DFT results

compound	symmetry	system	theory	remark	result
orthorhombic CrBa2O4	Pnma	-	r2SCAN+U	has imaginary modes	maximum phonon frequency 807 cm-1; frequency of the uppermost LO branch as q → 0 807 cm-1
rhombohedral TiBaP2	R-3m	-	DFT-LDA	-	enthalpy of formation -0.99 eV/atom
rhombohedral CuBa2Si	R3m	-	DFT (r2SCAN)	-	electronic density of states near the Fermi level (within about 0.2 eV) 0.613 states/eV per atom; Fermi velocity averaged over the Fermi surface 3.192 10⁵ m/s; direction-averaged Drude plasma frequency 2.277 eV; ħω_p,ab 2.572 eV; intraband plasma frequency ωp (E ∥ c) 1.523 eV; (ρλ)_c 78.51 10⁻¹⁶ Ω m²
orthorhombic Hg2GeSe	Pmn2_1	-	hybrid DFT (HSE06)	-	calculated energy gap including spin-orbit interaction 0.00 eV
monoclinic Tm2NdTl3Se6	C2/m	-	r2SCAN+rVV10 shifted to the HSE06 gap	-	long-wavelength refractive index 2.74; electronic contribution to the dielectric constant 7.52; refractive index at 589 nm 3.00; birefringence in the long-wavelength limit 0.088; Δn at 589 nm 0.113; photon energy hν at the 1 per micron onset of direct absorption 2.81 eV
triclinic Ga5InP3Sb3	P1	neutral Sb antisite on the Ga site (site 2 of 5), cell size N_atoms = 24	hybrid DFT (HSE06)	-	calculated gap between the highest occupied and lowest unoccupied levels 0.000 eV
orthorhombic MnNa2N2	Ibam	-	DFT (r2SCAN)	-	calculated electronic band gap 0.64 eV
monoclinic ordered Ga0.75Al0.25N	Pm	-	DFT (r2SCAN)	signs depend on the cell's orientation	SHG coefficient d11 1.76 pm/V; SHG coefficient d13 -1.44 pm/V; SHG coefficient d12 -1.37 pm/V; SHG coefficient d33 -0.80 pm/V; SHG coefficient d32 0.79 pm/V; SHG coefficient d31 -0.08 pm/V
Pm-3n Mo3Ga(100) grown on Fm-3m CdO(100)	-	-	r2SCAN+rVV10	this method failed a lab check: work of separation	interfacial work of separation 2.32 J m-2
BaBiMgF7	P21/c	-	DFT (r2SCAN)	-	Bader partial charge averaged over Ba sites 1.76 e; Bader partial charge averaged over Bi sites 2.26 e; Bader partial charge averaged over Mg sites 1.79 e; Bader partial charge averaged over F sites -0.83 e
full-Heusler GaFeCo2(110) surface	-	terminated by GaFeCo2 over GaFeCo2	DFT (r2SCAN)	-	μ_loc (topmost Fe atoms) 3.04 Bohr magnetons; μ_loc (topmost Co atoms) 1.65 Bohr magnetons
MgCO3(10−14) (calcite type) with an Ag(001) overlayer	-	-	r2SCAN+rVV10	this method failed a lab check: a work of adhesion's change between two substrates	interfacial work of separation 0.470 J m-2; work of adhesion (capped at twice the metal surface energy) 0.472 J m-2; Young–Dupré contact angle 129 degrees
kotoite-type cadmium orthoborate(001) surface	-	terminated by Cd over 2 O, from the bulk band edges	DFT (r2SCAN)	-	surface IP 5.24 eV
rhombohedral ScLiCs2Cl6	R-3m	Sc antisite on the Li site	r2SCAN+rVV10 with HSE06 band edges	further charges may be stable	zero-phonon energy for hole capture at a centre of charge +1 3.32 eV; mean energy of the phonons coupled to hole capture by a centre of charge +1 37 meV
monoclinic ScYC	P2_1/m	-	r2SCAN+rVV10	-	Y 4d electron count per atom (filled states) 1.9; Sc 3d electron count per atom (filled states) 1.6; occupied Sc 3d band centre relative to EF -1.85 eV; C 2p electron count per atom (filled states) 3.5; occupied C 2p band centre relative to EF -2.23 eV
hexagonal AgErGe	P-62m	hole carriers	hybrid DFT (HSE06)	-	thermopower S with 1e+18 carriers/cm³ at 900 K -12 uV/K; thermopower S with 1e+19 carriers/cm³ at 900 K -11 uV/K; thermopower S with 1e+20 carriers/cm³ at 900 K -3 uV/K; thermopower S with 1e+21 carriers/cm³ at 900 K 56 uV/K